Computed values

We ran AM05 on tetragonal CoAuAgIn (I-4m2) and found that its net magnetisation per formula unit is 0.00 μB.
When monoclinic NaCaNi2O4 (P2/m) is calculated with r2SCAN (remark: the magnetic order is undecided), the net magnetisation per formula unit is 3.00 μB.
We ran HSE06 on orthorhombic FeN2 (Pnnm) and found that its net magnetisation per formula unit is 0.00 μB.
When monoclinic MnFeAlB2 (C2/m) is calculated with PBEsol (remark: another spin order may be lower), the net magnetisation per formula unit is 1.95 μB.
We ran PBE on monoclinic MnFe2CoNi2 (P2/m) (remark: doubtful; another spin order may be lower) and found that its net magnetisation per formula unit is 11.79 μB.
When Fe7Ni3 (P4/mmm) is calculated with r2SCAN, the net magnetisation per formula unit is 21.51 μB.
When hexagonal DyAlO3 (P63cm) is calculated with r2SCAN+rVV10 (remark: 4f moments left out), the net magnetisation per formula unit is 0.00 μB.
When tetragonal CrPt6As (P4/mmm) is calculated with rSCAN (remark: another spin order may be lower), the net magnetisation per formula unit is 4.09 μB.
We ran HISS on trigonal FeCoNi2 (P-3m1) (remark: doubtful: the run may have ended in a false, metastable or unconverged electronic or spin state; another spin order may be lower) and found that its net magnetisation per formula unit is 6.35 μB.
We ran r2SCAN+rVV10 on La3AsS3 (R3c) and found that its net magnetisation per formula unit is 0.00 μB.
When cubic V2MnFe (Fm-3m) is calculated with r2SCAN, the net magnetisation per formula unit is 1.0 μB.
When trigonal Th2N2S (P-3m1) is calculated with r2SCAN, the net magnetisation per formula unit is 0.00 μB.
We ran r2SCAN on Sc2Mg3Hg3 (R3m) and found that its net magnetisation per formula unit is 0.00 μB.
When monoclinic Sr3Ga2P4 (C2/c) is calculated with r2SCAN, the net magnetisation per formula unit is 0.00 μB.
We ran PBE on tetragonal NaGd2BS5 (I4/mcm) and found that its net magnetisation per formula unit is 0.00 μB.
We ran r2SCAN on monoclinic Ge9O17 (P21) and found that its net magnetisation per formula unit is 0.00 μB.
We ran SCAN on cubic Rb2TaMnF6 (Fm-3m) (remark: doubtful: a reported test of magnetic order or of stability may not show what is said of it; another spin order may be lower) and found that its net magnetisation per formula unit is 2.00 μB.
We ran LDA on monoclinic MoTeS4 (P2/m) and found that its net magnetisation per formula unit is 0.00 μB.
When triclinic CaMnBr5Cl (P1) is calculated with MS0 (remark: another spin order may be lower), the net magnetisation per formula unit is 3.00 μB.
We ran SCAN on SrCaFeTaO6 (F-43m) (remark: another spin order may be lower) and found that its net magnetisation per formula unit is 5.0 μB.
We ran HSE06 on monoclinic Ca3V2O8 (C2/m) and found that its net magnetisation per formula unit is 0.00 μB.
We ran r2SCAN+rVV10 on Tl2Au2SnS4 (Ibam) and found that its net magnetisation per formula unit is 0.00 μB.
We ran PBE on tetragonal CeFeGe3 (I4mm) and found that its net magnetisation per formula unit is 0.00 μB.
When BaAg2SiS4 (I222) is calculated with r2SCAN+rVV10, the net magnetisation per formula unit is 0.00 μB.
We ran HSE06 on orthorhombic SrS3 (Aea2) and found that its net magnetisation per formula unit is 0.00 μB.
We ran r2SCAN on orthorhombic YRhC2 (Amm2) and found that its net magnetisation per formula unit is 0.00 μB.
We ran r2SCAN on Li7Ag2Ta15O44 (R3) and found that its net magnetisation per formula unit is 0.00 μB.
When LiLaMnGe2 (I-4m2) is calculated with r2SCAN, the net magnetisation per formula unit is 3.99 μB.
We ran PBE on rhombohedral Sr2Y2Cu13 (R-3m) and found that its net magnetisation per formula unit is 0.00 μB.
We ran r2SCAN on monoclinic CsMoO3 (P21/m) (remark: another spin order may be lower) and found that its net magnetisation per formula unit is 1.0 μB.
When hexagonal LiCoO2 (P63/mmc) is calculated with r2SCAN+U, the net magnetisation per formula unit is 0.00 μB.
When orthorhombic Mn2TlSbTe (Cmcm) is calculated with r2SCAN, the net magnetisation per formula unit is 0.00 μB.